Pb2CdSnTe4 [#160]
functional: HSE06
calculated bandgap: 0.43 eV